Simulation summary

1. K2Pb2STe2 (#12): r²SCAN+rVV10 conduction-band density-of-states effective mass 0.77 m_0, CB effective density of states at 300 K 1.7e+19 per cm³, gap to the next-higher conduction band 0.37 eV, effective mass of a hole (m*_h) 0.46 m_0, density of states effective mass of holes 1.2 m_0, effective valence band density of states (300 K) 3.3e+19 per cm³
2. B2Mg3O8Pd (#12), calculated at 300 K: r2SCAN meta-GGA median free path of the heat carriers 48 nm, thermal-conductivity-weighted median phonon group velocity 4.0 km s⁻¹, median heat-carrier lifetime 12 ps
3. Sc4PdZn2Al (R-3m): r2SCAN meta-GGA 3p orbital population per Al atom (occupied states) 2.9, normalized first moment of the occupied Al 3p projected density of states about E_F -2.35 eV
4. (1 1 2) PdScSi surface (#62): r2SCAN meta-GGA surface formation energy 1.60 J/m²
5. C3Hf2W2 (#12): r2SCAN meta-GGA mean Hf Bader volume 12.0 Å³, mean W Bader volume 15.7 Å³, mean C Bader volume 11.3 Å³
6. Al2BiInSe6 (#15): r²SCAN+rVV10 absolute value of eQV_zz/h at the indium nucleus 204 MHz, frequency of the uppermost In NQR line 34.0 MHz, V_zz at the Al nucleus -0.56 ×10²¹ V/m², EFG asymmetry (Al) 0.74, absolute value of eQV_zz/h at the aluminum nucleus 1.97 MHz, frequency of the uppermost Al NQR line 0.544 MHz
7. (2 0 -1) InSb2Se surface (#12): r²SCAN+rVV10 surface formation energy 0.12 J/m²
8. BaCa2SrTe4 (#10): r²SCAN+rVV10 hole effective mass at 16° from the normal to the ab plane 0.52 m_0, m_h* along b 0.66 m_0, m_h* (16° from a) 0.70 m_0
9. Ta2AgF12 (P-1), sheet, 2 layers: HSE06+D3(BJ) theoretical VBM–CBM gap 0.00 eV
10. AgAsOSe (P21): r2SCAN meta-GGA shear modulus μ 8.8 GPa, Young's modulus E 23.4 GPa, Poisson's ratio (μ) 0.33, density ρ 5.46 g/cm³, modulus of hydrostatic compression 20.1 GPa, A_U 1.7
11. BaBr6CdSr (#44): GGA-PBEsol lowest q = 0 optical phonon frequency ν_opt (minus sign if imaginary) -55.98 1/cm, orientationally averaged electronic relative permittivity ε_r,∞ 4.040, direction-averaged n(0) 2.010
12. Cr5O10P2 (#2): r²SCAN+U bulk-to-shear modulus ratio 1.74, longitudinal sound velocity 5.59 km s⁻¹, transverse acoustic velocity 3.19 km s⁻¹, average acoustic velocity 3.54 km s⁻¹, Debye temperature θ_D 457 K, minimum lattice thermal conductivity 1.3 W/m-K
13. Cl8CuMn2Rb (#147): r²SCAN+U+rVV10 total magnetic moment per atom 0.67 μ_B/atom
14. Ga4MnRe3Si4 (#107), uniaxial [110] strain of +1.5%: PET-MAD-S 1.6 (machine-learned potential) lowest q = 0 optical phonon frequency ν_opt (minus sign if imaginary) 100.2 1/cm
15. BiScxY1−xO3 (x = 0.5)/La0.5Bi0.5Sc0.5Y0.5O3, coherently strained to (001)-oriented BiSc0.5Y0.5O3: a dielectric-dependent hybrid+SOC (remark: this method failed a lab check: barrier for electrons) barrier height for electrons going from BiSc0.5Y0.5O3 to La0.5Bi0.5Sc0.5Y0.5O3 0.277 eV
16. Na2S4O6·2H2O (#5), electrons in the conduction band: HSE06+SOC absolute Seebeck coefficient S(T = 600 K) at doping level N = 1e+18 cm⁻³ -717 μV K⁻¹, absolute Seebeck coefficient S(T = 600 K) at doping level N = 1e+19 cm⁻³ -518 μV K⁻¹, absolute Seebeck coefficient S(T = 600 K) at doping level N = 1e+20 cm⁻³ -319 μV K⁻¹, absolute Seebeck coefficient S(T = 600 K) at doping level N = 1e+21 cm⁻³ -106 μV K⁻¹